With r2SCAN, we obtain for MgScCuSn [F-43m] (remark: without LO-TO splitting) a highest Γ-point phonon frequency of 228 cm^-1. With r2SCAN, we obtain for C4TiV3 [Cmmm] a near-Fermi-level density of states (DOS, window half-width ≈ 0.2 eV) of 0.504 states/eV per atom. Calculations on CaIrF5 [C2/c] with r2SCAN yield a minimum Ir–F interatomic distance of 1.99 angstrom and a minimum Ca–F interatomic distance of 2.19 angstrom. With r2SCAN+rVV10, we obtain for Pb(001) on HfC(001) (rock salt structure) a work of separation of 0.93 J m⁻², a work of adhesion (limited to the metal's work of cohesion) of 0.93 J m⁻², a wetting angle θ of 6 deg and a vertical distance across the interface of 2.76 angstrom. Calculations on CuNb4Sn [I422] with HISS yield a second-order elastic constant C33 of 335.1 GPa, a second-order elastic constant C44 of 123.7 GPa, a Hill-averaged Poisson ratio of 0.275, a vL (polycrystal) of 6.078 km s⁻¹, a S-wave velocity of the polycrystalline material of 3.384 km s⁻¹ and a ΘD (elastic) of 431.3 K. Calculations on Ba2Ag4Ga3Ge [P-4m2] with r2SCAN yield a minimum Ag–Ga interatomic distance of 2.66 angstrom, a minimum Ag–Ge interatomic distance of 2.72 angstrom and a minimum Ba–Ga interatomic distance of 3.49 angstrom. Calculations on B4Ba7S13 [C2/c] with HSE06 yield a theoretical Eg of 3.47 eV. With mBJ, we obtain for a neutral oxygen-site vacancy (next to 2 Ge) in Ge3N4O2Si [P1] (30-atom supercell) a theoretical largest eigenvalue gap in the neighborhood of the Fermi level of 4.290 eV and a theoretical occupied-unoccupied gap of 4.290 eV. Calculations on TiGeF6 [Fm-3m] with r2SCAN+U (remark: has imaginary modes) yield a most imaginary phonon frequency of -151 cm^-1, a maximum phonon frequency of 678 cm^-1 and a highest zone-centre LO frequency of 668 cm^-1. With r2SCAN+rVV10 with HSE06 band edges, we obtain for a film of tetragonal TiAlN2(001) [rock salt (100)] on tetragonal Cu2CdSnS4(001) (remark: this method failed a lab check: a barrier's change between two metals on one substrate) a barrier height ΦBn of 0.462 eV and a barrier height ΦBp of 0.608 eV. Calculations on EuRu4Sb12 [Im-3] with r2SCAN yield a magnetic moment of 0.38 μB per atom. Measurements on it find a saturation moment per atom of 0.429 μB (filled skutterudite, single crystal, printed per Eu). Calculations on Li6NpO6Rb [R-3m] with r2SCAN+U yield an E above hull of 0.0 meV/atom and a density of 4.93 g/cm3.